Calculated properties

Formula & Symmetry & Method & Electron effective mass for density of states calculations [m_0] & Effective density of states at the conduction band edge at room temperature [cm^-3] & Spacing of the two lowest CBs [eV] & Hole effective mass [m_0] & mh* (DOS) [m_0] & Hole effective density of states (Nv) at room temperature [cm^-3] \\
\hline
LaAuOTe & Cmme & r2SCAN meta-GGA & 1.2 & 3.2e+19 & 0.69 & 0.36 & 0.46 & 7.8e+18 \\